DFT results

Compound	Symmetry	Theory	Remark	Result
ScGa2Al3N6	Cm	DFT (LDA)	-	cell volume (24 atoms) 267.1 Å³; volume per atom 11.13 Å³
PdNi	R-3m, #166	MEAM (force field)	-	cell volume (hexagonal axes) 79.11 Å³; number of formula units Z 3; volume per atom 13.19 Å³
PuPd2Si2	I4/mmm	DFT (r2SCAN)	-	cell volume (10 atoms) 172.8 Å³
stannic oxide (SnO2)	Fd-3m, #227	DFT (LDA)	-	cell volume 678.8 Å³; number of atoms in the cell 24
In3Ga5N8	P3m1, #156	r²SCAN+rVV10	-	cell volume 205.0 Å³; number of formula units Z 1; volume per atom 12.82 Å³
ordered Hf0.4Zr0.6N	R-3m, #166	DFT-PBEsol	-	cell volume (hexagonal axes) 348.6 Å³; number of atoms in the cell 30
MoHfS3Te	P3m1, #156	r²SCAN+D3(BJ)	-	cell volume 127.6 Å³; number of formula units Z 1
MgBe2H6	C2/c	r²SCANh	-	cell volume 311.4 Å³; number of atoms in the cell 36
CoRuZr2	R-3m, #166	DFT-PBEsol	not the ground state	cell volume (hexagonal axes) 195.3 Å³; number of atoms in the cell 12
Al2VO4(PO4)	C2	r²SCAN+U	-	cell volume 388.3 Å³; number of formula units Z 2
Ti3O2	R-3c	DFT (r2SCAN)	-	cell volume (hexagonal axes) 333.0 Å³; number of atoms in the cell 30
Hf2S3	C2/m, #12	DFT (r2SCAN)	-	cell volume 395.4 Å³; number of formula units Z 4